Simulation summary

- rhombohedral Rh₂MnMg in R3̄m: r2SCAN net magnetic moment per formula unit 0.00 μB
- monoclinic Cu₃NaF₇ in C2/c: r2SCAN net magnetic moment per formula unit 0.00 μB
- trigonal TiTeSe in P3m1: optB86b-vdW net magnetic moment per formula unit 0.00 μB
- Te2SO7 in Pmn21: r2SCAN net magnetic moment per formula unit 0.00 μB
- cubic MoO₃ in P2₁3: r²SCAN+U net magnetic moment per formula unit 0.00 μB
- orthorhombic CuLiGe in Fmmm: r2SCAN net magnetic moment per formula unit 0.00 μB
- orthorhombic Ir₅VTi₂ in Pbam: r2SCAN net magnetic moment per formula unit 0.00 μB
- orthorhombic Al₅Cu in Cmcm: r2SCAN net magnetic moment per formula unit 0.00 μB